Calculated properties

| formula | symmetry | case | method | remark | result |
|---|---|---|---|---|---|
| Pd2Pt3Cu | C2/c | - | r²SCAN | - | Pd 4d partial density of states at the Fermi level per eV per Pd atom 1.22; Pt 5d partial density of states at the Fermi level per eV per Pt atom 1.51; Cu 3d partial density of states at the Fermi level per eV per Cu atom 0.34 |
| NiPd4Mg5 | P4/mmm | - | r²SCAN | - | length of lattice vector a 3.037 Å; cell parameter along the c axis 16.54 Å; crystallographic density Dx 6.596 g/cm3; mean NN distance 2.701 Å |
| Y6Ca2BaO12 | P-6 | - | r²SCAN | - | bulk modulus K 127 GPa |
| bcc vanadium metal | - | - | r²SCAN | - | average on-site force constant of V 105 N/m |
| zirconium phosphate tungstate | Pbcn | W self-interstitial | HSE06 | further charges may be stable | trap level Et − Ev (6+/5+) 0.34 eV; trap depth Ec − Et (6+/5+) 4.94 eV; trap level Et − Ev (4+/3+) 2.28 eV; trap depth Ec − Et (4+/3+) 2.99 eV |
| CuRb2Cl2F4 | I4/mmm | - | r²SCAN | - | ΔHf -1.95 eV atom⁻¹ |
| ordered Cu4Se0.5S2.5 | F-43m | - | r²SCAN | - | Cu 3d partial density of states at the Fermi level per eV per Cu atom 0.22; Se 4p partial density of states at the Fermi level per eV per Se atom 0.19; S 3p partial density of states at the Fermi level per eV per S atom 0.31 |
| WTe3O12 | P-1 | - | r²SCAN | - | electron DOS effective mass 0.90 m_0; electron effective density of states (Nc) at 300 K 2.2e+19 cm^-3; energy separation to the next conduction band 0.72 eV; hole mass 4.1 m_0; density of states effective mass of holes 9.3 m_0; Nv at 300 K 7.1e+20 cm^-3 |
| MnNb2Hf | Immm | - | r²SCAN | - | wavelength of the dip in reflectivity 660 nm; reflectance at the dip 58 % |
| AgCo4La8 | C2/m | - | r²SCAN | - | volume 29.4 A^3/atom |
| VTl2Cl5Br | I4mm | - | r²SCAN | - | volume 26.5 A^3/atom |
| Cu2BaF8 | C2 | - | r²SCAN | - | high-frequency dielectric constant 3.50; ionic part of the relative permittivity 3.35; refractive index n 1.87; linear birefringence 0.286; optical reflectivity at photon energies below Eg 0.092; electronic polarisability 17.9 Å³ per formula unit |
| Lu4Sr3O9 | R3 | - | mBJ | - | computed VBM–CBM gap 5.43 eV |
| Ba2VO7P | Cm | - | r²SCAN | - | EFG tensor eigenvalue Vzz for Ba 10.4 ×10²¹ V/m²; electric field gradient asymmetry η at the barium nucleus 0.47; Ba quadrupolar coupling magnitude 59.1 MHz; highest-frequency Ba NQR line 30.6 MHz; EFG tensor eigenvalue Vzz for V 3.19 ×10²¹ V/m²; electric field gradient asymmetry η at the vanadium nucleus 0.17 |
| SrCaAgF5 | Pna21 | - | r²SCAN | - | net magnetization 0.00 Bohr magnetons per atom |
| Hg2GeSiP4 | I-4 | at 600 K | r²SCAN | - | phonon frequency below which 50% of the heat is carried 28 cm-1; phonon frequency below which 90% of the heat is carried 136 cm-1 |